DFT results

Cs2SeI4 (space group I4/mmm, no. 139) by HSE06 hybrid DFT → unit cell volume (Z = 2) 758.3 Å³
Cs2AgYBr6 (space group I4/mmm, no. 139) by r2SCAN meta-GGA → volume of the conventional unit cell (Z = 2) 714.4 Å³
MnBr2 (space group P-3m1) by r2SCAN+D4 → cell volume 80.70 Å³, number of atoms in the cell 3
FrTlGeBr6 (space group F-43m) by HSEsol → cell volume V (Z = 4) 1159 Å³, volume per atom 32.19 Å³
In8TeSSe6 (space group P3m1, no. 156) by rVV10 → volume of the unit cell 499.0 Å³, number of atoms in the cell 16
FeAl3 (space group P42/mnm) by r2SCAN meta-GGA → unit cell volume (16 atoms) 243.2 Å³
Na2AgPbF8 (space group Cmmm, no. 65) by r2SCAN meta-GGA → volume of the conventional unit cell 358.3 Å³, number of formula units Z 2, volume per atom 14.93 Å³
LuMgCd (space group P63/mmc) by r2SCAN meta-GGA → unit cell volume 141.7 Å³, number of formula units Z 2
Zn2PbSn (space group Pm, no. 6) by GGA-PBE → unit cell volume (Z = 1) 91.80 Å³
Ti4AuSbN2 (space group P-6m2, no. 187) by r2SCAN meta-GGA → unit cell volume 111.4 Å³, number of atoms in the cell 8
In33As28S7 (space group R3, no. 146) by r2SCAN+rVV10 → cell volume (hexagonal axes, 204 atoms) 5749 Å³
CuAuBi2Te6 (space group Cm, no. 8) by HSE06 hybrid DFT → unit-cell volume (20 atoms) 669.2 Å³
Mg2Zn3SSe4 (space group R3m) by PET-OMat-S (machine-learned potential) → conventional cell volume (hexagonal axes) 725.7 Å³, number of formula units Z 3, volume per atom 24.19 Å³
tin carbide (space group P6_3mc, no. 186) by MACE-MPA-0 (machine-learned potential) → unit cell volume (Z = 8) 258.1 Å³
Na2NiRuAs2 (space group P4/nmm, no. 129) by r2SCAN meta-GGA → unit-cell volume (Z = 2) 221.8 Å³
SrMg2Zn2O5 (space group C2/m, no. 12) by rigid-ion Morse (force field) → unit-cell volume (20 atoms) 224.3 Å³, volume per atom 11.22 Å³
CuBe2BS4 (space group Pc, no. 7) by HSE06 hybrid DFT → unit cell volume (Z = 2) 229.0 Å³
In4Se3S (space group P-6m2, no. 187) by r2SCAN+D3(BJ) → volume of the unit cell (16 atoms) 461.6 Å³
TiBiSe2 (space group P-6m2, no. 187) by PET-OMat-S (machine-learned potential) → volume of the unit cell (4 atoms) 98.66 Å³
KAg2PO3S (space group Cm, no. 8) by GGA-PBEsol → unit-cell volume (Z = 2) 255.1 Å³
double perovskite BYNO by r2SCAN meta-GGA → volume of the conventional unit cell 605.2 Å³, number of formula units Z 4, volume per atom 15.13 Å³
AgAlO2 (space group Pna21) by PET-OMat-S (machine-learned potential) → unit cell volume 210.6 Å³, number of formula units Z 4
AgSe2 (space group Pa-3, no. 205) by r2SCAN+rVV10 → unit cell volume (Z = 4) 271.2 Å³
MgScAlO4 (space group P2/m, no. 10) by HSE06 hybrid DFT → unit cell volume (14 atoms) 149.9 Å³
ZnAg2SiS4 (space group Fmm2, no. 42) by GGA-PBEsol → conventional cell volume 645.4 Å³, number of atoms in the cell 32
HfCl3Br (space group Pmn21) by HSE06+D3(BJ) → unit cell volume (10 atoms) 324.3 Å³
MnWV4 (space group I-4m2, no. 119) by r2SCAN meta-GGA → unit cell volume (12 atoms) 166.7 Å³
Sb2TeS2 (space group Pnma, no. 62) by r2SCAN+rVV10 → volume of the unit cell (20 atoms) 588.6 Å³
Y2Rh3Pt (space group R-3m, no. 166) by r2SCAN meta-GGA → unit cell volume (hexagonal axes) 320.8 Å³, number of formula units Z 3
Ba2SrSO6 (space group Fm-3m, no. 225) by GGA-PBEsol → cell volume (Z = 4) 538.5 Å³
In3V2As3 (space group R32, no. 155) by PET-OMat-S (machine-learned potential) → unit cell volume (hexagonal axes, 24 atoms) 486.6 Å³
K3V4F13 (space group I4/mmm) by r2SCAN+U → volume of the unit cell 524.0 Å³, number of formula units Z 2